| Compound | Symmetry | Functional | Conventional cell volume (8 atoms) [Å³] | Volume per atom [Å³] |
|---|---|---|---|---|
| GaIn3Te2Se2 | P3m1, No. 156 | PET-OMAD-S+D3(BJ) (machine-learned potential) | 230.0 | 28.75 |